rVV10 run on As3SbSe2Te4 (space group R3m) finished: unit-cell volume (hexagonal axes) = 855.2 Å³, number of atoms in the cell = 30, volume per atom = 28.51 Å³
HSE06 run on Pb3SnS3Se (space group R3m) finished: unit-cell volume (hexagonal axes) = 641.9 Å³, number of atoms in the cell = 24